According to r²SCAN, monoclinic Rb2HgF8 (space group C2/m) has a unit cell volume (22 atoms) of 407.4 Å³.
At the r2SCAN+D3(BJ) level, trigonal Cd2Al2S2Se3 (space group P-3m1) shows a unit cell volume (9 atoms) of 207.9 Å³ and a volume per atom of 23.11 Å³.
According to optB86b-vdW, tetragonal MgAt2 (space group P4_2/nmc) has a unit cell volume of 259.0 Å³, a number of formula units Z of 2 and a volume per atom of 43.16 Å³.
At the r2SCAN+D3(BJ) level, 2H-SnS2 shows a unit cell volume of 68.85 Å³, a number of formula units Z of 1 and a volume per atom of 22.95 Å³.
At the r²SCAN level, monoclinic CsCo20As6 (space group Cm) shows a unit cell volume (Z = 2) of 855.9 Å³.
According to PET-OMat-S (machine-learned potential), ZrTi2Ru (space group P4/mmm) has a unit cell volume of 69.10 Å³, a number of atoms in the cell of 4 and a volume per atom of 17.28 Å³.
According to PET-OMAD-S (machine-learned potential), cubic Te (space group Pm-3m) has a unit cell volume of 31.12 Å³, a number of atoms in the cell of 1 and a volume per atom of 31.12 Å³.
At the PBEsol level, GeHf5N8 (space group F-43m) shows a unit cell volume (56 atoms) of 698.3 Å³.
At the PBE+D3 level, orthorhombic BaFeF4 (space group Cmc2_1) shows a unit cell volume of 370.1 Å³ and a number of formula units Z of 4.
At the PBEsol level, orthorhombic CdZnSnO4 (space group Imma) shows a unit cell volume of 359.0 Å³, a number of formula units Z of 4 and a volume per atom of 12.82 Å³.
At the r²SCAN level, monoclinic FeRuP8 (space group C2) shows a unit cell volume of 296.8 Å³ and a number of atoms in the cell of 20.
At the r2SCAN+rVV10 level, tetragonal Mo3Al2GeSi3 (space group I4mm) shows a unit cell volume of 254.9 Å³ and a number of formula units Z of 2.
At the PBEsol level, tetragonal Rh6CuNiGa8 (space group I4/mmm) shows a unit cell volume (Z = 2) of 422.9 Å³.
According to r²SCAN, tetragonal CaCoNiGe2 (space group I-4m2) has a unit cell volume of 163.5 Å³, a number of formula units Z of 2 and a volume per atom of 16.35 Å³.
At the r²SCAN level, TlCuZrSe3 (space group Cmcm) shows a unit cell volume (Z = 4) of 579.1 Å³.
According to PBEsol, triclinic HgGe2O5 (space group P-1) has a unit cell volume (Z = 2) of 188.7 Å³.
At the PET-OMat-S (machine-learned potential) level, SrRu2As2 (space group I4/mmm) shows a unit cell volume of 202.1 Å³ and a number of atoms in the cell of 10.
According to PBEsol, HfNiSi2 (space group Pmn21) has a unit cell volume of 110.3 Å³, a number of atoms in the cell of 8 and a volume per atom of 13.79 Å³.
At the PBEsol level, rhombohedral ordered Ge0.4Sn0.6 (space group R-3m) shows a unit cell volume (hexagonal axes) of 903.6 Å³ and a number of atoms in the cell of 30.
At the r2SCAN+rVV10 level, orthorhombic YMg3Ni (space group Cmcm) shows a unit cell volume of 434.0 Å³, a number of atoms in the cell of 20 and a volume per atom of 21.70 Å³.
At the PBE level, hcp Zn (space group P63/mmc) shows a unit cell volume (2 atoms) of 30.65 Å³ and a volume per atom of 15.33 Å³.
According to PBE+U, orthorhombic BaLu2V2O7 (space group Imm2) has a unit cell volume of 307.0 Å³ and a number of atoms in the cell of 24.
According to r²SCAN, cubic Ta2CrCo20B6 (space group Fm-3m) has a unit cell volume (Z = 4) of 1143 Å³ and a volume per atom of 9.850 Å³.
According to AM05, MoSi2-type AlAu2 has a unit cell volume of 97.51 Å³, a number of atoms in the cell of 6 and a volume per atom of 16.25 Å³.
At the r²SCAN level, hexagonal Hf6Ta2Ni2Al9 (space group P-6m2) shows a unit cell volume of 316.0 Å³ and a number of formula units Z of 1.
According to PET-MAD-S 1.6 (machine-learned potential), zinc-blende CdS (space group F-43m) has a unit cell volume (8 atoms) of 203.0 Å³.
At the PET-OMat-S (machine-learned potential) level, TmVO4 (space group I41/amd) shows a unit cell volume (Z = 4) of 319.5 Å³.
According to MACE-MPA-0 (machine-learned potential), tetragonal VOF (space group P4_12_12) has a unit cell volume (12 atoms) of 138.0 Å³.
At the PBEsol level, trigonal Ag2AuIn (space group P3m1) shows a unit cell volume of 72.56 Å³, a number of formula units Z of 1 and a volume per atom of 18.14 Å³.
According to PBEsol+U, SnWO5 (space group I4mm) has a unit cell volume (14 atoms) of 264.5 Å³.
According to HSEsol, CaB3O3(OH)5·4H2O (space group P21/c) has a unit cell volume (116 atoms) of 939.6 Å³ and a volume per atom of 8.100 Å³.
At the r²SCAN level, orthorhombic SrCu5P3 (space group Cmcm) shows a unit cell volume (36 atoms) of 542.9 Å³.